PET-OMat-S (machine-learned potential) run on alpha-Al3Y finished: volume of the unit cell (8 atoms) = 157.9 Å³
r2SCAN+rVV10 run on MnCsO2 [No. 63] finished: conventional cell volume (Z = 4) = 346.2 Å³, volume per atom = 21.64 Å³
DFT (PBEsol) run on Pd6SbTe2 [No. 107] finished: cell volume = 334.5 Å³, number of atoms in the cell = 18
MS2 run on TaP [No. 225] finished: cell volume = 127.5 Å³, number of formula units Z = 4